First-principles data

| compound | space group | functional | result |
|---|---|---|---|
| Ag₁₂CuAu | Cmmm | EAM (force field) | volume of the conventional unit cell 468.6 Å³; number of formula units Z 2 |
| Ti₆MnGe | Pmmn | r2SCAN | volume of the conventional unit cell (Z = 2) 252.0 Å³ |